[PBEsol, with HSE06's band energies] PbCl2-type BaBrCl in Pnma: hole transport relaxation time τ_h = 4 fs, hole mobility μ_h along the most favorable axis, calculated with full matrix elements = 5 cm² V⁻¹ s⁻¹, absolute value of the Seebeck coefficient S at p = 10¹⁸ cm⁻³ (p-type, same model) = 530 μV/K, hole DOS effective mass from the HSE06 band structure = 1.48 m_0, weighted electron mobility μ(m*_DOS/m_e)^(3/2) = 8 cm² V⁻¹ s⁻¹, μ(m*_DOS/m_0)^(3/2) for holes = 7 cm² V⁻¹ s⁻¹